Calculations on amorphous silicon magnesium boron oxynitride (Mg/(Si+Mg+B) = 0.26, B/(Si+Mg+B) = 0.06, N/(N+O) = 0.65) with r²SCAN with HSE06's shift (remark: a learned potential made the glass) yield a calculated E_Tauc of 4.998 eV and a refractive index (633 nm) of 1.844. Calculations on amorphous Si24Ge15Ag5Se56 with r²SCAN with HSE06's shift (remark: a learned potential made the glass; this method failed a lab check: Tauc gap, between like materials) yield a calculated E_Tauc of 1.55 eV. With r²SCAN with HSE06's shift, we obtain for a-As0.33Te0.3Se0.37 (remark: a learned potential made the glass; this method failed a lab check: Tauc gap, between like materials) a calculated E_Tauc of 1.04 eV. Calculations on amorphous Ti62Ta26Al6Zr6 oxide with r²SCAN with HSE06's shift (remark: a learned potential made the glass) yield a calculated E_Tauc of 4.232 eV and a refractive index (633 nm) of 2.267. Calculations on a-Si0.9Li0.05Ti0.05O1.93 with r²SCAN with HSE06's shift (remark: a learned potential made the glass) yield a calculated E_Tauc of 4.813 eV and a refractive index (633 nm) of 1.503. With r²SCAN with HSE06's shift, we obtain for amorphous silicon calcium oxynitride (Ca/(Si+Ca) = 0.07, N/(N+O) = 0.51) (remark: a learned potential made the glass) a calculated E_Tauc of 5.148 eV and a refractive index (633 nm) of 1.778. Calculations on a-Hf0.55Al0.37Ti0.08O1.81 with r²SCAN with HSE06's shift (remark: a learned potential made the glass) yield a calculated E_Tauc of 4.287 eV and a refractive index (633 nm) of 1.990. With r²SCAN with HSE06's shift, we obtain for amorphous B62Si22Zn16 oxide (remark: a learned potential made the glass) a calculated E_Tauc of 6.082 eV and a refractive index (633 nm) of 1.506. With r²SCAN with HSE06's shift, we obtain for 92HfO2·8GeO2 glass (remark: a learned potential made the glass) a calculated E_Tauc of 5.421 eV and a refractive index (633 nm) of 2.079. With r²SCAN with HSE06's shift, we obtain for a-Al0.92Si0.08O1.54 (remark: a learned potential made the glass) a calculated E_Tauc of 5.633 eV and a refractive index (633 nm) of 1.682. With r²SCAN with HSE06's shift, we obtain for a-Si0.51Ti0.23Al0.21B0.05O1.87 (remark: a learned potential made the glass) a calculated E_Tauc of 4.69 eV and a refractive index (633 nm) of 1.643. Calculations on amorphous Sn50Ge28W17Al5 oxide with r²SCAN with HSE06's shift (remark: a learned potential made the glass) yield a calculated E_Tauc of 3.40 eV and a refractive index (633 nm) of 1.923. Calculations on a-Al0.94Hf0.06O1.53 with r²SCAN with HSE06's shift (remark: a learned potential made the glass) yield a calculated E_Tauc of 5.867 eV and a refractive index (633 nm) of 1.709. Calculations on a-Al0.5B0.5O1.5 with r²SCAN with HSE06's shift (remark: a learned potential made the glass) yield a calculated E_Tauc of 6.912 eV and a refractive index (633 nm) of 1.582. Calculations on amorphous Hf55Nb25Mg12Al8 oxide with r²SCAN with HSE06's shift (remark: a learned potential made the glass) yield a calculated E_Tauc of 4.427 eV and a refractive index (633 nm) of 2.086. Calculations on a-Si0.21Te0.79 with r²SCAN with HSE06's shift (remark: a learned potential made the glass; this method failed a lab check: Tauc gap, between like materials) yield a calculated E_Tauc of 0.889 eV. With r²SCAN with HSE06's shift, we obtain for a-Ge0.26Sb0.29Te0.24Se0.21 (remark: a learned potential made the glass; this method failed a lab check: Tauc gap, between like materials) a calculated E_Tauc of 0.568 eV. With r²SCAN with HSE06's shift, we obtain for a-Ge0.29Te0.31Se0.16S0.24 (remark: a learned potential made the glass; this method failed a lab check: Tauc gap, between like materials) a calculated E_Tauc of 0.893 eV. With r²SCAN with HSE06's shift, we obtain for a-Al0.53La0.24Zr0.17Si0.06O1.61 (remark: a learned potential made the glass) a calculated E_Tauc of 5.587 eV and a refractive index (633 nm) of 1.876. With r²SCAN with HSE06's shift, we obtain for amorphous Sb30P8Te62 (remark: a learned potential made the glass; this method failed a lab check: Tauc gap, between like materials) a calculated E_Tauc of 0.464 eV. Calculations on amorphous Ge25Sb25Se28Te22 with r²SCAN with HSE06's shift (remark: a learned potential made the glass; this method failed a lab check: Tauc gap, between like materials) yield a calculated E_Tauc of 0.770 eV. Calculations on a-Ge0.22Te0.43S0.35 with r²SCAN with HSE06's shift (remark: a learned potential made the glass; this method failed a lab check: Tauc gap, between like materials) yield a calculated E_Tauc of 0.886 eV. Calculations on a-Zr0.69W0.21Ta0.1O2.26 with r²SCAN with HSE06's shift (remark: a learned potential made the glass) yield a calculated E_Tauc of 4.126 eV and a refractive index (633 nm) of 2.160. Calculations on a-Ge0.18Sb0.47S0.35 with r²SCAN with HSE06's shift (remark: a learned potential made the glass; this method failed a lab check: Tauc gap, between like materials) yield a calculated E_Tauc of 0.578 eV.